Computed values

rhombohedral Li2IrOsO6 [R-3, no. 148]
functional: PET-OMat-S (machine-learned potential)
unit-cell volume (hexagonal axes): 301.7 Å³
number of formula units Z: 3

monoclinic Pb2MgSnCl8 [P2/m, no. 10]
functional: r2SCAN+rVV10
unit-cell volume (12 atoms): 340.9 Å³

simple cubic arsenic
functional: WC
unit-cell volume: 19.75 Å³
number of atoms in the cell: 1

orthorhombic Zr2TiGeO8 [Pmmm, no. 47]
functional: SevenNet-0 (machine-learned potential)
unit-cell volume: 142.9 Å³
number of atoms in the cell: 12